According to r2SCAN, Al3Ga2As3Sb2 (Imm2, orthorhombic) ((001) biaxial strain, ε = -1.5%) has a minimum optical phonon frequency ω_min at the Γ point (imaginary modes negative) of 53.74 cm^-1. At the r2SCAN level, Cu7Si (Fm-3m, cubic) shows a √⟨u²⟩ per Cartesian component for Cu at 298 K of 0.082 Å and a √⟨u²⟩ per Cartesian component for Si at 298 K of 0.083 Å.